First-principles data

## CuH4P2O6 (P2_1/c, no. 14)
DFT (r2SCAN) results
shear modulus: 16.5 GPa
Young's modulus: 41.6 GPa
Poisson ratio: 0.26
density: 2.74 g/cm³
hydrostatic bulk modulus: 25.1 GPa
universal anisotropy index: 2.3

## Ba3Ti2MoO9 (C2/m, no. 12)
hybrid DFT (HSE06) results
calculated band gap: 0.76 eV